Formula, Symmetry, Theory, Result
MgIr₂O₆ (magnesium iridium oxide), "P321, #150", r²SCAN, volume of the conventional unit cell 275.1 Å³; number of atoms in the cell 27
alpha-NaMnO₂, -, r2SCAN+rVV10, volume of the conventional unit cell 84.64 Å³; number of atoms in the cell 8; volume per atom 10.58 Å³